First-principles data

MgIn$_2$Sn [P4mm] by r2SCAN -> unit cell volume (Z = 1) 100.1 Å³
Mg$_2$ScTiRh$_2$Pt$_2$ [P$\bar{4}$2m] by PBEsol -> unit cell volume 244.5 Å³, number of atoms in the cell 16